| crystal | symmetry | theory | result |
|---|---|---|---|
| HfGe2SiO8 | I-4m2, tetragonal | DFT-PBEsol | hole conductivity effective mass (directional harmonic mean) 2.361 m_e; Hill shear modulus 73.56 GPa; Hill Young's modulus E_H 196.0 GPa; second-order elastic constant C11 327.5 GPa; second-order elastic constant C12 63.99 GPa |
| Sn4Pt2Ni | R-3m, rhombohedral | DFT-r2SCAN | real part of the relative permittivity at 633 nm -2.6; ε_2 at 633 nm 21 |